First-principles data

According to TASK, Ca2CoO3 (No. 164) (remark: another spin order may be lower) has a magnetic moment of 3.0 μB per formula unit.

According to DFT (r2SCAN), NaCdNiF6 (P-31c) has a magnetic moment of 0.00 μB per formula unit.